Simulation summary

According to r²SCAN, Er2Cu2In (space group P4/mbm) has an average Bader volume of Er of 16.6 Å^3, an average Bader volume of Cu of 20.1 Å^3 and an average Bader volume of In of 27.8 Å^3.
When unstrained AlCo2Cr (L2_1, Fm-3m) is measured, the band gap is 0 eV (metallic, no gap). At the HSE level, full-Heusler AlCo2Cr ((001) biaxial strain, ε = -1%) shows a calculated energy band gap of 0.00 eV.
At the GW (G0W0 from r2SCAN) level, AlCuSe4Sn (space group I-4) shows a VBM quasiparticle weight Z of 0.71 and a Z factor at the conduction band edge of 0.78.
At the r²SCAN level, Ga2Ru3W (space group P4/mmm) shows a volume-normalized absorption cross section of a small nanosphere in water (400–700 nm) of 9.3 μm²/μm³ and a volume-normalized absorption cross section of a small nanosphere in water (700–1350 nm) of 5.2 μm²/μm³.
At the r²SCAN level, a neutral vacancy on the oxygen sublattice in brownmillerite Al2Ca2O5 (8c site (0.14, 0.06, 0.48), under O-rich conditions) shows an E_f (unrelaxed) of 6.71 eV and a variation of the total magnetic moment of 0.0 Bohr magnetons.
At the HISS level, an atomically thin sheet of S2SnZn (two monolayers in the same orientation, sulfur above sulfur) shows a DOS within ~0.2 eV of EF of 0.188 states/eV per atom.
According to r2SCAN+rVV10 and r2SCAN, defect chalcopyrite Al2CdTe4 has a stiffness coefficient c16 of 0.5 GPa.
According to r2SCAN+rVV10, Ac3CeCs3S8 (space group R-3m) has an electric field gradient Vzz at Cs of -11.3 ×10²¹ V/m², an asymmetry parameter η of the Cs EFG tensor of 0.16, a Cs quadrupolar coupling constant CQ (absolute value) of 0.938 MHz, a highest Cs NQR frequency of 0.201 MHz, an electric field gradient Vzz at Ce of 8.06 ×10²¹ V/m² and an asymmetry parameter η of the Ce EFG tensor of 0.00.
At the GGA-PBEsol level, CaNaP (space group F-43m) shows an E_form of -0.81 eV/atom.
At the r²SCAN level, Ag5In2 (space group C2/c) shows an electron occupation of the 4d subshell per silver atom of 9.8, a centroid of the occupied Ag 4d PDOS (EF = 0) of -4.99 eV, an electron occupation of the 5s subshell per indium atom of 1.3, a centroid of the occupied In 5s PDOS (EF = 0) of -5.69 eV, an electron occupation of the 5p subshell per indium atom of 2.4 and a centroid of the occupied In 5p PDOS (EF = 0) of -3.60 eV.
At the r2SCAN+U level, Sr3Cr2NbO9 (space group P-3m1) (remark: has imaginary modes) shows a most negative phonon frequency of -440 cm⁻¹.
According to HSE, BiBrCaSr (space group R3m) has a calculated lowest direct band-gap energy E_dir of 1.148 eV and a mh* (harmonic average over directions) of 0.374 m₀.
At the r²SCAN level, GeMn3Ta2 (space group P63/mmc) shows an electron occupation of the 5d subshell per tantalum atom of 4.1, a centroid of the occupied Ta 5d PDOS (EF = 0) of -2.35 eV, an electron occupation of the 3d subshell per manganese atom of 5.9, a centroid of the occupied Mn 3d PDOS (EF = 0) of -2.02 eV, an electron occupation of the 4s subshell per germanium atom of 1.3 and a centroid of the occupied Ge 4s PDOS (EF = 0) of -9.95 eV.
At the r²SCAN level, Ca2NiAs2 (space group C2/m) shows an E_form of -1.02 eV/atom.
According to r2SCAN+rVV10, GaSe2 (space group P-1) has an in-plane effective electron mass m*e,∥ of 1.1 m₀, a density-of-states mass of conduction electrons of 1.5 m₀, an effective density of states in the conduction band at 300 K of 4.8e+19 cm⁻³, a ΔE to next CB of 0.26 eV, a mh* of 1.6 m₀ and an effective hole mass in the layer plane of 2.1 m₀.
According to r2SCAN+U, Fe3LiO4 (space group P-1) has an average Bader volume of Li of 2.9 Å^3, an average Bader volume of Fe of 8.5 Å^3 and an average Bader volume of O of 11.9 Å^3.